ScAlO3 perovskite (space group Pnma); DFT (PBEsol); unit cell volume: 185.5 Å³; number of formula units Z: 4
strontium plutonium oxide (Sr5Pu3O12) (space group No. 38); r2SCAN+U; unit cell volume (Z = 2): 632.8 Å³
La2Rh (space group Fm-3m); optPBE-vdW; unit cell volume (12 atoms): 361.2 Å³
Ti2W2Co2CuPt (space group Fmmm); r2SCAN meta-GGA; unit cell volume: 436.3 Å³; number of atoms in the cell: 32
GeNiO5Tl2 (space group No. 1); r2SCAN+U; unit cell volume: 1030 Å³; number of atoms in the cell: 72
lead hafnium sulfide (PbHfS3) (space group No. 62); DFT (PBE); unit cell volume (Z = 4): 495.3 Å³; volume per atom: 24.77 Å³
Pb2FeTaO6 (lead iron tantalate) (space group No. 123); PET-OMat-S (machine-learned potential) (remark: not the ground state); unit cell volume: 132.1 Å³; number of atoms in the cell: 10; volume per atom: 13.21 Å³
Pt5Ga3 intermetallic (space group No. 55); DFT (PBEsol); unit cell volume (Z = 2): 234.8 Å³
Cu2ZnSiS4 (space group Pc); vdW-DF-cx; unit cell volume: 290.8 Å³; number of atoms in the cell: 16
Lu2Te3 (space group R-3); DFT (PBEsol); unit cell volume (hexagonal axes, Z = 6): 969.6 Å³
BeB12H12 (space group C2/c); r2SCAN meta-GGA; unit cell volume (100 atoms): 977.0 Å³
SnGe (space group P63/mmc); r2SCAN+D3(BJ); unit cell volume (8 atoms): 227.2 Å³; volume per atom: 28.40 Å³
PbGeSTe (space group R3m); PET-OMat-S (machine-learned potential); unit cell volume (hexagonal axes, Z = 3): 338.1 Å³
CdZn3S3Se (space group Cm); PET-OMat-S (machine-learned potential); unit cell volume: 359.9 Å³; number of formula units Z: 2
LaTi3Si4 (space group Pm); DFT-LDA; unit cell volume (Z = 1): 135.0 Å³; volume per atom: 16.87 Å³
4H-zinc sulfide (space group No. 186); Stillinger-Weber (force field); unit cell volume (8 atoms): 157.9 Å³